DFT results

AgBS2 (P21) | r²SCAN | NLO coefficient d_powder 30.8 pm/V | d_max for E(2ω) ∥ E(ω) 52.7 pm/V | nonlinear optical Miller delta δM 0.238 pm/V
beta-silicon nitride (P63/m, #176), O(N)-C(N) associate | HSE06 | complex binding energy for p-type limit, EF = Ev (isolated defects minus complex) -0.51 eV | complex binding energy for EF = Ev + Eg/2 (isolated defects minus complex) 0.81 eV
CoMn5(PO4)6 (P1) | r2SCAN+U | compression modulus 138 GPa
α-molybdenum trioxide (Pnma, #62) | r2SCAN+rVV10 | ρ_calc 4.83 g/cm^3 | formation energy with respect to competing phases 24 meV per atom | cohesive energy per atom 5.71 eV atom⁻¹; vs observed: density 4.7 g/cm³ (rhombic), cohesive energy 2136 kJ/mol (orthorhombic, atomization energy at 0 K)
Ag2AsF5O (Imm2, #44) | r²SCAN | max. electronic part of the linear EO coefficient r 1.34 pm/V
AsBaBeH (P4/nmm, #129) | r²SCAN | stiffness coefficient c11 104 GPa | stiffness coefficient c12 22.9 GPa | stiffness coefficient c13 35.5 GPa | stiffness coefficient c33 78.6 GPa | stiffness coefficient c44 39.4 GPa | stiffness coefficient c66 30.7 GPa
cubic cadmium sulfide (F-43m, #216), Mo(i), at the allowed chemical potentials that minimize its formation energy | r2SCAN with HSE06 band edges (remark: further charges may be stable) | E_form (EF at midgap) 2.93 eV
MnNiRb2Se4 (Fddd, #70) | r2SCAN+rVV10 | plasma frequency ωp 1.78 eV | root-mean-square Fermi velocity 3.02 ×10⁵ m/s | ρλ 50.3 ×10⁻¹⁶ Ω m² | smallest intraband plasma frequency 0.30 eV | ħω_p (max) 2.99 eV | product of bulk resistivity and mean free path (ρ0λ) along the optimal axis 18.5 ×10⁻¹⁶ Ω m²
Rb4PbNp3O12 (Im-3m) | r²SCAN | ΔHf -2.66 eV atom⁻¹
tantalum disulfide (TaS2) (R-3m, #166) | r2SCAN+rVV10 | r.m.s. amplitude of thermal vibration of Ta along the c-axis at T = 298 K 0.090 angstrom | rms displacement of Ta perpendicular to c at 298 K 0.070 angstrom | r.m.s. amplitude of thermal vibration of S along the c-axis at T = 298 K 0.084 angstrom | rms displacement of S perpendicular to c at 298 K 0.074 angstrom
La2Co (R-3m) | r²SCAN | product of resistivity and electron mean free path along the least favourable axis 17.2 ×10⁻¹⁶ Ω m²
MgRuO4 (Pnc2), +1.6% biaxial strain in the (001) plane, other dimensions held | SCAN | electronic density of states near the Fermi level (within about 0.4 eV) 0.643 states/eV per atom
BaMoO6Se (P21/c, #14) | r²SCAN | stiffness coefficient c44 42.1 GPa | stiffness coefficient c55 20.6 GPa | stiffness coefficient c66 25.3 GPa | stiffness coefficient c15 1.8 GPa | stiffness coefficient c25 -0.8 GPa | stiffness coefficient c35 -1.8 GPa
MnO6Ti2 (P42/mnm, #136) | HSE06 | theoretical bandgap 2.37 eV
AgO4Pu (Cmmm, #65) | r²SCAN | ρ_calc 8.17 g/cm^3
Ir3Ta (P63/mmc, #194) | r²SCAN | ε′(633 nm) 19 | imaginary part of the dielectric function at 633 nm 23
AgCSO3F3 (R-3) | r2SCAN+rVV10 and r2SCAN | mean energy of the longitudinal polar phonons 30 meV
Ge2Nb2Si4Ta (P1, #1) | OFR2 | electronic density of states near the Fermi level (within about 0.4 eV) 0.310 states/eV per atom | E_mix (ref. TaNb2Ge6 and TaNb2Si6, both C222) 18.22 meV per atom
BiLaO4, (001) surface slab, slab thickness of about 10 Å, indexed in the ordered cell, O atoms nearest the surface replaced with Se | HSE06 | theoretical direct gap Eg,dir 0.942 eV
FMnNa2O4P (P21/c, #14) | r2SCAN+U | mean Bader basin volume V_Bader of Na 8.2 Å^3 | mean Bader basin volume V_Bader of Mn 10.4 Å^3 | mean Bader basin volume V_Bader of P 2.8 Å^3 | mean Bader basin volume V_Bader of O 16.4 Å^3 | mean Bader basin volume V_Bader of F 12.6 Å^3
InO6V2 (C2/m, #12), +2.25% (001) biaxial strain | TM | net spin moment 0.11 μB per atom
Zn2Ti3O8 (P4332), (100) surface, ending in Zn over TiO4, from the bulk band edges | r²SCAN | surface ionization energy 7.24 eV
BaCo3O6 (C2/m, #12) | HSE06 | theoretical bandgap 2.71 eV
Ti4Mn3Pd (P4/mmm) | r²SCAN (remark: doubtful) | ΔHf -0.25 eV atom⁻¹